Calculated properties

Within MS-B86bl, Pr2O2Te (P-3m1, No. 164) is found to have a volume of the conventional unit cell of 106.1 Å³, a number of atoms in the cell of 5 and a volume per atom of 21.22 Å³.

Within DFT-r2SCAN, Ag2Al2TeSe3 (C2) is found to have a unit-cell volume of 417.1 Å³ and a number of atoms in the cell of 16.